Simulation summary

Calculations on ScZrGa2 [#47] with PBEsol yield a unit cell volume (Z = 1) of 72.35 Å³.

With r2SCAN, we obtain for Cs4B2O5 [Cm] a unit cell volume (22 atoms) of 483.6 Å³.

With r2SCAN+U, we obtain for Cs2NiO2 [#139] a unit cell volume (Z = 2) of 262.9 Å³.

Calculations on CuPt-ordered InGaSb2 [#160] with PBE yield a unit cell volume (hexagonal axes) of 399.2 Å³ and a number of atoms in the cell of 12.

Calculations on CaSbCl [#69] with LDA yield a unit cell volume of 612.8 Å³ and a number of formula units Z of 8.

Calculations on SrCa3Sn2O8 [#38] with SevenNet-l3i5 (machine-learned potential) yield a unit cell volume of 405.9 Å³, a number of formula units Z of 2 and a volume per atom of 14.49 Å³.

With PBEsol, we obtain for Ru2Ni3Pt5Pd2 [Imm2] a unit cell volume (Z = 2) of 325.9 Å³.

With PET-OMAD-S (machine-learned potential), we obtain for BaP [#12] a unit cell volume of 237.3 Å³ and a number of formula units Z of 4.

With PET-OMAD-S (machine-learned potential), we obtain for Sc4CSeS2 [#2] a unit cell volume (Z = 2) of 264.8 Å³ and a volume per atom of 16.55 Å³.

Calculations on Mg2CdZnS4 [#156] with r2SCAN yield a unit cell volume (8 atoms) of 180.0 Å³.

With HSE12s, we obtain for Ag2CuAuGa8 [#139] a unit cell volume of 450.0 Å³ and a number of atoms in the cell of 24.

Calculations on PbNbNO2 [#108] with SevenNet-0 (machine-learned potential) yield a unit cell volume (20 atoms) of 284.5 Å³ and a volume per atom of 14.22 Å³.

Calculations on Sr2N [R-3m] with PW91 yield a unit cell volume (hexagonal axes, Z = 3) of 268.7 Å³.

Calculations on YBiO4 [#13] with r2SCAN+rVV10 yield a unit cell volume of 155.9 Å³ and a number of formula units Z of 2.

Calculations on HfTiS4 [P-3m1] with LDA yield a unit cell volume of 114.1 Å³ and a number of formula units Z of 1.

With PBEsol, we obtain for Na4Zr5S11 [#10] a unit cell volume (20 atoms) of 452.0 Å³.

Calculations on Tm2CoB2 [#62] with PBE yield a unit cell volume of 322.6 Å³ and a number of formula units Z of 4.

Calculations on MoCu4 [#166] with PBEsol yield a unit cell volume (hexagonal axes, 15 atoms) of 185.4 Å³.

Calculations on Cs2AgPdCl5 [#123] with r2SCAN yield a unit cell volume of 269.9 Å³ and a number of atoms in the cell of 9.

With non-SCC DFTB (tight binding), we obtain for SiC [#194] a unit cell volume (4 atoms) of 46.02 Å³ and a volume per atom of 11.50 Å³.

With PBEsol, we obtain for PuSi [#225] (remark: not the ground state) a unit cell volume (8 atoms) of 185.0 Å³.

Calculations on WMo3S4Se2Te2 [#156] with r2SCAN+D3(BJ) yield a unit cell volume (24 atoms) of 485.0 Å³.

Calculations on TaMnIr2 [#123] with r2SCAN yield a unit cell volume (4 atoms) of 59.20 Å³.

Calculations on Cs2N3I [#127] with SevenNet-l3i5 (machine-learned potential) yield a unit cell volume (Z = 2) of 380.9 Å³.